BaPt3In4 (R-3m)
functional: r²SCAN
conventional cell volume (hexagonal axes, Z = 3): 604.6 Å³

orthorhombic Ni$_{5}$Sn$_{3}$ (Cmmm)
functional: PBEsol
volume of the conventional unit cell: 222.8 Å³
number of formula units Z: 2
volume per atom: 13.92 Å³